Simulation summary

formula & symmetry & method & remark & result \\
\hline
CuCoPtS4 & Imma, no. 74 & r2SCAN + SOC & The undoped crystal's own electrons and holes change the coefficient by 10 μV/K or more up to 10¹⁹ per cm³ at 600 K and up to 10²⁰ at 900 K, and the second set's often at heavier doping and lower temperature too. Those values, of which some even have their sign reversed, hang on the gap, and on giving electrons and holes the same relaxation time. r2SCAN usually makes a gap too narrow. HSE06 gives these bands a gap of 1.16 eV & undoped conductivity over relaxation time (a, 600 K) 0.025 ×10¹⁸ per Ω m s; undoped conductivity over relaxation time (a, 900 K) 0.42 ×10¹⁸ per Ω m s; undoped conductivity over relaxation time (b, 600 K) 0.026 ×10¹⁸ per Ω m s; undoped conductivity over relaxation time (b, 900 K) 0.44 ×10¹⁸ per Ω m s; undoped conductivity over relaxation time (c, 600 K) 0.022 ×10¹⁸ per Ω m s; undoped conductivity over relaxation time (c, 900 K) 0.40 ×10¹⁸ per Ω m s \\
SrPtSi & P2_13, no. 198 & HSE06 + SOC & - & undoped conductivity over relaxation time (300 K) 150 ×10¹⁸ per Ω m s; undoped conductivity over relaxation time (600 K) 150 ×10¹⁸ per Ω m s; undoped conductivity over relaxation time (900 K) 150 ×10¹⁸ per Ω m s \\
AgInGeSe4 & I-4, no. 82 & r2SCAN + SOC & - & undoped conductivity over relaxation time (900 K) 0.0013 ×10¹⁸ per Ω m s \\
ZnPd2PtO6 & Cmmm, no. 65 & r2SCAN + SOC & The undoped crystal's own electrons and holes change the coefficient by 10 μV/K or more up to 10²⁰ per cm³ at 300 K, up to 10²¹ at 600 K and up to 10²¹ at 900 K, and the second set's often at heavier doping and lower temperature too. Those values hang on the overlap, and on giving electrons and holes the same relaxation time. r2SCAN can close a real gap & undoped conductivity over relaxation time (300 K) 4.3 ×10¹⁸ per Ω m s; undoped conductivity over relaxation time (600 K) 13 ×10¹⁸ per Ω m s; undoped conductivity over relaxation time (900 K) 24 ×10¹⁸ per Ω m s \\